Calculated properties

compound & symmetry & method & result \\
\hline
Ga1 In1 N4 Y2 & R-3m, No. 166 & PET-OMat-S (machine-learned potential) & conventional cell volume (hexagonal axes) 313.0 Å³; number of formula units Z 3; volume per atom 13.04 Å³ \\
As1 In6 P5 & Cm, No. 8 & GGA-PBE & conventional cell volume (24 atoms) 651.3 Å³ \\